Calculated properties

barium bismuth oxide Ba₇Bi₄O [C2/m], holes in the valence band; HSE06 + SOC; Seebeck coefficient at 600 K (doping 1e+18 per cm³) 684 μV/K; Seebeck coefficient at 600 K (doping 1e+19 per cm³) 486 μV/K; Seebeck coefficient at 600 K (doping 1e+20 per cm³) 287 μV/K; Seebeck coefficient at 600 K (doping 1e+21 per cm³) 86 μV/K
ZnGa₂SiAs₄ [I-42m], negative charge carriers (e⁻); HSE06 + SOC; Seebeck coefficient at 600 K (doping 1e+18 per cm³) -470 μV/K; Seebeck coefficient at 600 K (doping 1e+19 per cm³) -281 μV/K; Seebeck coefficient at 600 K (doping 1e+20 per cm³) -150 μV/K; Seebeck coefficient at 600 K (doping 1e+21 per cm³) -82 μV/K
potassium copper telluride KCu₃Te₂ [C2/m], holes in the valence band; r2SCAN + SOC (remark: The undoped crystal's own electrons and holes change the coefficient by 10 μV/K or more up to 10¹⁸ per cm³ at 900 K, and the second set's often at heavier doping and lower temperature too. Those values hang on the gap, and on giving electrons and holes the same relaxation time. r2SCAN usually makes a gap too narrow. HSE06 gives these bands a gap of 1.28 eV); Seebeck coefficient at 600 K (doping 1e+18 per cm³) 597 μV/K; Seebeck coefficient at 600 K (doping 1e+19 per cm³) 400 μV/K; Seebeck coefficient at 600 K (doping 1e+20 per cm³) 206 μV/K; Seebeck coefficient at 600 K (doping 1e+21 per cm³) 61 μV/K
lead oxide Pb₂O₃ [P2₁/c], negative charge carriers (e⁻); HSE06 + SOC; Seebeck coefficient at 600 K (doping 1e+18 per cm³) -671 μV/K; Seebeck coefficient at 600 K (doping 1e+19 per cm³) -473 μV/K; Seebeck coefficient at 600 K (doping 1e+20 per cm³) -276 μV/K; Seebeck coefficient at 600 K (doping 1e+21 per cm³) -89 μV/K
thallium aluminum fluoride TlAlF₄ [C2/c], holes in the valence band; r2SCAN + SOC; Seebeck coefficient at 600 K (doping 1e+18 per cm³) 818 μV/K; Seebeck coefficient at 600 K (doping 1e+19 per cm³) 620 μV/K; Seebeck coefficient at 600 K (doping 1e+20 per cm³) 421 μV/K; Seebeck coefficient at 600 K (doping 1e+21 per cm³) 223 μV/K
Ag₃(SeO₄)F [P-43m], negative charge carriers (e⁻); r2SCAN + SOC (remark: The undoped crystal's own electrons and holes change the coefficient by 10 μV/K or more up to 10¹⁸ per cm³ at 600 K and up to 10¹⁹ at 900 K, and the second set's often at heavier doping and lower temperature too. Those values hang on the gap, and on giving electrons and holes the same relaxation time. r2SCAN usually makes a gap too narrow. HSE06 gives these bands a gap of 1.97 eV); Seebeck coefficient at 600 K (doping 1e+18 per cm³) -434 μV/K; Seebeck coefficient at 600 K (doping 1e+19 per cm³) -253 μV/K; Seebeck coefficient at 600 K (doping 1e+20 per cm³) -93 μV/K
Ba3Sn2O7 [Cmmm], electrons; r2SCAN + SOC; Seebeck coefficient at 600 K (doping 1e+18 per cm³) -446 μV/K; Seebeck coefficient at 600 K (doping 1e+19 per cm³) -252 μV/K; Seebeck coefficient at 600 K (doping 1e+20 per cm³) -94 μV/K
PbAs₂O₆ [P-31m], holes in the valence band; r2SCAN + SOC; Seebeck coefficient at 600 K (doping 1e+18 per cm³) 601 μV/K; Seebeck coefficient at 600 K (doping 1e+19 per cm³) 404 μV/K; Seebeck coefficient at 600 K (doping 1e+20 per cm³) 216 μV/K; Seebeck coefficient at 600 K (doping 1e+21 per cm³) 92 μV/K
Ta2Rh2GaSb [I-42d], holes; r2SCAN + SOC (remark: The undoped crystal's own electrons and holes change the coefficient by 10 μV/K or more up to 10¹⁹ per cm³ at 900 K, and the second set's often at heavier doping and lower temperature too. Those values, of which some even have their sign reversed, hang on the gap, and on giving electrons and holes the same relaxation time. HSE06 gives these bands a gap of 1.27 eV); Seebeck coefficient at 600 K (doping 1e+18 per cm³) 672 μV/K; Seebeck coefficient at 600 K (doping 1e+19 per cm³) 477 μV/K; Seebeck coefficient at 600 K (doping 1e+20 per cm³) 292 μV/K; Seebeck coefficient at 600 K (doping 1e+21 per cm³) 164 μV/K
platinum tin sulfide PtSnS [Pca2₁], holes in the valence band; r2SCAN + SOC (remark: The undoped crystal's own electrons and holes change the coefficient by 10 μV/K or more up to 10¹⁹ per cm³ at 900 K, and the second set's often at heavier doping and lower temperature too. Those values hang on the gap, and on giving electrons and holes the same relaxation time. r2SCAN usually makes a gap too narrow. HSE06 gives these bands a gap of 1.03 eV); Seebeck coefficient at 600 K (doping 1e+18 per cm³) 676 μV/K; Seebeck coefficient at 600 K (doping 1e+19 per cm³) 487 μV/K; Seebeck coefficient at 600 K (doping 1e+20 per cm³) 293 μV/K; Seebeck coefficient at 600 K (doping 1e+21 per cm³) 116 μV/K
Be₅Te₃Se₂ [I-4m2], negative charge carriers (e⁻); r2SCAN + SOC; Seebeck coefficient at 600 K (doping 1e+18 per cm³) -544 μV/K; Seebeck coefficient at 600 K (doping 1e+19 per cm³) -348 μV/K; Seebeck coefficient at 600 K (doping 1e+20 per cm³) -172 μV/K; Seebeck coefficient at 600 K (doping 1e+21 per cm³) -59 μV/K
copper cadmium gallium sulfide CuCd₂GaS₄ [Cm], holes in the valence band; HSE06 + SOC; Seebeck coefficient at 600 K (doping 1e+18 per cm³) 660 μV/K; Seebeck coefficient at 600 K (doping 1e+19 per cm³) 463 μV/K; Seebeck coefficient at 600 K (doping 1e+20 per cm³) 269 μV/K; Seebeck coefficient at 600 K (doping 1e+21 per cm³) 106 μV/K
Sr₂ZnSbP [Cmc2₁], negative charge carriers (e⁻); HSE06 + SOC; Seebeck coefficient at 600 K (doping 1e+18 per cm³) -542 μV/K; Seebeck coefficient at 600 K (doping 1e+19 per cm³) -362 μV/K; Seebeck coefficient at 600 K (doping 1e+20 per cm³) -168 μV/K; Seebeck coefficient at 600 K (doping 1e+21 per cm³) -34 μV/K
Hf2Pt2InSb [I-42d], holes; r2SCAN + SOC (remark: The undoped crystal's own electrons and holes change the coefficient by 10 μV/K or more up to 10¹⁸ per cm³ at 900 K, and the second set's often at heavier doping and lower temperature too. Those values hang on the gap, and on giving electrons and holes the same relaxation time. HSE06 gives these bands a gap of 1.10 eV); Seebeck coefficient at 600 K (doping 1e+18 per cm³) 628 μV/K; Seebeck coefficient at 600 K (doping 1e+19 per cm³) 431 μV/K; Seebeck coefficient at 600 K (doping 1e+20 per cm³) 238 μV/K; Seebeck coefficient at 600 K (doping 1e+21 per cm³) 83 μV/K
Pr₂O₂Se [P-3m1], negative charge carriers (e⁻); r2SCAN + SOC; Seebeck coefficient at 600 K (doping 1e+18 per cm³) -585 μV/K; Seebeck coefficient at 600 K (doping 1e+19 per cm³) -388 μV/K; Seebeck coefficient at 600 K (doping 1e+20 per cm³) -199 μV/K; Seebeck coefficient at 600 K (doping 1e+21 per cm³) -63 μV/K
mercury sulfide HgS [P6₃/m], negative charge carriers (e⁻); r2SCAN + SOC (remark: The undoped crystal's own electrons and holes change the coefficient by 10 μV/K or more up to 10¹⁸ per cm³ at 300 K, up to 10¹⁹ at 600 K and up to 10¹⁹ at 900 K, and the second set's often at heavier doping and lower temperature too. Those values hang on the gap, and on giving electrons and holes the same relaxation time. r2SCAN usually makes a gap too narrow. HSE06 gives these bands a gap of 0.67 eV); Seebeck coefficient at 600 K (doping 1e+18 per cm³) -66 μV/K; Seebeck coefficient at 600 K (doping 1e+19 per cm³) -104 μV/K; Seebeck coefficient at 600 K (doping 1e+20 per cm³) -44 μV/K